Computed values

[MACE-MPA-0 (machine-learned potential)] tetragonal SnLaO2Br [I4mm, #107]: volume = 20.9 Å³ per atom